Calculated properties

1. V-Nb compound VNb in Imma: MACE-MPA-0 (machine-learned potential) (remark: doubtful: it relaxed to a cell whose proportions differ from the given one's by over 8%) volume 16 Å³/atom